Simulation summary

MACE-MPA-0 (machine-learned potential) run on Fe4Ni (space group C2/m) (remark: without LO-TO splitting) finished: highest zone-center phonon = 248 cm⁻¹
r²SCAN run on ThRhGa (space group P-62m) finished: formation energy = -0.95 eV per atom
PBE+D3(BJ)-ATM run on ordered InSe0.5S0.5 (space group P-3m1), sheet, 1 layer finished: cleavage energy = 0.25 J/m²
SCAN run on TaC (space group P-6m2), on the lattice of TaN finished: density of states within about 0.2 eV of the Fermi level = 0.678 states/eV per atom, mean Fermi velocity = 4.404 10⁵ m/s